First-principles data

At the r2SCAN meta-GGA level, AuLaOS [Cmme, #67] (for T = 300 K) shows a median heat-carrier speed in the least thermally conductive direction of 1.7 km s⁻¹ and a median τ of heat-carrying phonons along the direction of lowest κ of 62 ps. At the r²SCAN+rVV10 level, a (001) slab of ordered Cd₀.₂₅Zn₀.₇₅Se [Amm2, #38] (terminated by a half-occupied layer of Zn, with 2 Se beneath and, on the other side, terminated by a half-occupied layer of Zn, with Se beneath) shows an average surface energy of the two slab faces of 0.63 J/m2 and a directionally averaged mean tensile surface stress f of -0.1 N/m.